Fm-3m YB12(100) on Fm-3m SrO(100); r2SCAN+rVV10 (remark: this method failed a lab check: work of separation); ideal work of separation: 1.84 J/m^2
Ba<sub>2</sub>LaTe<sub>3</sub> (P-3m1); r2SCAN+rVV10; wavelength of the dip in reflectivity: 680 nm; dip reflectance: 7 %
Nb4SiSe8 (R3m); r2SCAN shifted to the HSE06 gap; long-wavelength refractive index: 3.47; ε<sub>∞</sub>: 12.0; refractive index at a wavelength of 589 nm: 3.29; optical birefringence (λ → ∞): 0.123; double refraction for 589 nm light: 0.054; energy at which direct absorption first reaches 1 per micrometre: 1.04 eV
Mn4Fe2Ga3 (P-3m1), (0001) surface; r²SCAN; surface energy σ: 1.44 J/m^2
Pd4Ge3As9 (R3); r²SCAN; net magnetization: 0.00 μB per atom
Ta<sub>2</sub>SeS<sub>2</sub> (P2<sub>1</sub>/m); r²SCAN; V/N: 18.9 Å3/atom
TiNiSb (F-43m); r2SCAN+rVV10; density ρ: 7.42 g/cm3; energy relative to competing phases: 47 meV/atom; cohesive energy E<sub>c</sub>: 4.77 eV/atom; D(E<sub>F</sub>): 0.74 per eV per atom
Co2PdSn4Se12 (C2/m), 119Sn Mössbauer spectrum; r2SCAN+rVV10; ⟨δ⟩ relative to CaSnO<sub>3</sub> or SnO<sub>2</sub>: 1.60 mm/s
Al(111) on top of Sr-terminated SrSnO<sub>3</sub>(010); r2SCAN+rVV10; vertical distance across the interface: 2.36 angstrom
ZrRh<sub>2</sub> (C2/m); r²SCAN; unscreened Drude ħω_p: 4.25 eV; minimum unscreened plasma energy over polarizations: 3.61 eV; lowest volume plasmon energy E<sub>p</sub>: 10.27 eV; solar absorptance of an opaque sample: 41 %; light transmittance τ<sub>v</sub> of a 10 nm layer: 18 %; energy width ΔE of the hyperbolic window: 0.00 eV
AgCd<sub>2</sub>GaS<sub>4</sub> (I-42m), In on the Cd site (In<sub>Cd</sub>), at the chemical potential limit most favorable to the defect; r2SCAN with HSE06 band edges; defect formation energy at mid-gap: -0.08 eV
WSeS/PtS<sub>2</sub> bilayer; r2SCAN+rVV10 with HSE06 band edges; conduction band lineup (WSeS measured from PtS<sub>2</sub>): 0.251 eV
C49 titanium disilicide(010) slab (Cmcm), outermost layer Si, subsurface Ti; r²SCAN; isotropic part of the surface stress tensor (positive for tension): 1.8 N/m
Pd<sub>4</sub>PtAu (P4/mmm); r2SCAN+SOC; magnetocrystalline anisotropy constant: 3.88 MJ/m³; μ₀H_K: 47 T; magnetic hardness parameter √(K/(μ₀M_s²)): 10.72; magnetic polarization J (spin only): 0.21 T
amorphous La29Hf26Al24Zr21 oxynitride with 6% N; r2SCAN+rVV10 (remark: a learned potential made the glass); Cahill minimum lattice thermal conductivity at 300 K: 0.91 W/m·K; Cahill–Pohl κ<sub>min</sub> in the high-temperature limit: 1.0 W/m·K; longitudinal sound velocity v<sub>l</sub>: 5.13 km s⁻¹; S-wave velocity: 2.64 km s⁻¹
NbZrN<sub>2</sub> (C2/m); PET-OMat-S (machine-learned potential); V/N: 11.6 Å3/atom
SnSi7C2Ge6 (R3m); GGA-PBEsol; enthalpy of formation: 0.24 eV/atom
Tl<sub>2</sub>FePu<sub>3</sub>O<sub>12</sub> (C2/m); r2SCAN shifted to the HSE06 gap; calculated offset of the absorption onset above the band gap: 0.00 eV; energy at which direct absorption first reaches 10 per micrometre: 2.30 eV; coefficient of direct absorption for 589 nm light: 0.00 per μm; theoretical maximum power conversion efficiency of a 0.5 μm thick solar cell from direct absorption: 20.2 %
Hf2NbMn9 (R-3m); r²SCAN; avg. Bader charge (Hf): 1.25 e; avg. Bader charge (Nb): 0.78 e; avg. Bader charge (Mn): -0.36 e
K<sub>2</sub>PbNpCl<sub>8</sub> (P2/m); r2SCAN+U; energy above the convex hull: 64 meV/atom; density ρ: 3.26 g/cm3
ordered RbBr<sub>0.2</sub>I<sub>0.8</sub> (I4/mmm); mBEEF (remark: doubtful: it includes the strain energy of another functional's geometry); enthalpy of formation: -1.87 eV/atom
Sr<sub>2</sub>CaAl (P4mm); r²SCAN; shear modulus: 15.5 GPa; Young's modulus E: 37.0 GPa; Poisson's coefficient ν: 0.19; density ρ: 2.53 g/cm3; B: 19.8 GPa; A<sub>U</sub>: 0.05
CaB2S4 (Cccm); r²SCAN; energy above the convex hull: 0.0 meV/atom; cohesive energy E<sub>c</sub>: 4.81 eV/atom; density ρ: 2.50 g/cm3
CaSiN2 (I-42d); r²SCAN; energy above the convex hull: 17 meV/atom; cohesive energy E<sub>c</sub>: 5.51 eV/atom; density ρ: 3.33 g/cm3
trigonal terbium(III) hydride; r²SCAN; smallest hydrogen–hydrogen separation d<sub>min</sub>: 2.13 angstrom; Tb–H nearest-neighbor distance: 2.15 angstrom
Cr<sub>2</sub>VS<sub>4</sub> (Cm); r2SCAN and HSE06; C44: 67.9 GPa; C55: 56.9 GPa; C66: 56.6 GPa; C15: -10.8 GPa; C25: 9.2 GPa; C35: 20.2 GPa
BeZnSe<sub>2</sub> (P-4m2), +1% uniaxial deformation along [001]; HSE; calculated band gap E<sub>g</sub>: 3.48 eV
Mn<sub>2</sub>PaF<sub>11</sub> (C2/c); r2SCAN+U; enthalpy of formation: -3.24 eV/atom
SrAu<sub>2</sub>Sn<sub>2</sub> (I4/mmm); r²SCAN; ε′(633 nm): 6.8; absorptive part ε<sub>2</sub> of the complex permittivity for 633 nm light: 21
ZrSnS<sub>3</sub>Se (Pmn2<sub>1</sub>), two-dimensional structure, 1-layer; r2SCAN+D3(BJ); cleaving energy: 0.30 J/m^2
Aurivillius-phase strontium bismuth tantalum oxide (Cmc2<sub>1</sub>), Li on the Sr site (Li<sub>Sr</sub>), at the chemical potential limit most favorable to the defect; r2SCAN with HSE06 band edges; defect formation energy ΔH<sub>D</sub>,q (q = +1, E<sub>F</sub> = E<sub>V</sub>): 1.45 eV; defect formation energy ΔH<sub>D</sub>,q (q = 0, E<sub>F</sub> = E<sub>V</sub>): 1.85 eV; defect formation energy ΔH<sub>D</sub>,q (q = -1, E<sub>F</sub> = E<sub>V</sub>): 2.69 eV
CrGeNbO<sub>6</sub> (P4<sub>2</sub>nm); r2SCAN+U; phonon cutoff frequency: 838 1/cm; arithmetic mean of the phonon frequencies: 413 1/cm; Debye temperature θ<sub>D</sub> from the average phonon frequency: 791 K; largest phonon band gap: 8 1/cm; energy of zero-point lattice vibrations: 76.7 meV/atom; specific heat c<sub>v</sub> at 298 K: 0.512 J/g·K